We ran HSE06 on CaCoGe [P4/nmm] and found that its volume of the unit cell (6 atoms) is 113.5 Å³ and its volume per atom is 18.92 Å³. When AsBe2Bi2Ge2P [P1] is calculated with GGA-PBEsol, the volume of the unit cell is 180.1 Å³ and the number of formula units Z is 1. We ran HSE06 on Pt4Cu [I4/mmm] and found that its volume of the unit cell is 145.2 Å³ and its number of atoms in the cell is 10. When MgPd3ScY [I4/mmm] is calculated with vdW-DF2, the volume of the unit cell is 480.7 Å³, the number of atoms in the cell is 24 and the volume per atom is 20.03 Å³. When Al4IrNiPtRu [Pmmm] is calculated with GGA-PBE, the volume of the unit cell is 107.7 Å³ and the number of atoms in the cell is 8. When Li3Mg4Sc [Im-3m] is calculated with r²SCAN, the volume of the unit cell is 351.8 Å³ and the number of formula units Z is 2. When Co4GeMn3 [P4/mmm] is calculated with SevenNet-l3i5 (machine-learned potential) (remark: doubtful: it relaxed to a cell whose proportions differ from the given one's by over 8%), the volume of the unit cell (8 atoms) is 92.98 Å³ and the volume per atom is 11.62 Å³. We ran r²SCAN on Ca3Ni7B2 [R-3m] and found that its volume of the unit cell (hexagonal axes, Z = 3) is 475.2 Å³.